| crystal | space group | functional | remark | result |
|---|---|---|---|---|
| orthorhombic Ba2GaZrTe5 | Cmc21 | r2SCAN+rVV10 | - | N(EF) 0.32 per eV per atom |
| monoclinic C3FN | P21/m | PET-OMAD-S+D3(BJ) (machine-learned potential) | without LO-TO splitting | highest Γ-point phonon frequency 2415 cm^-1 |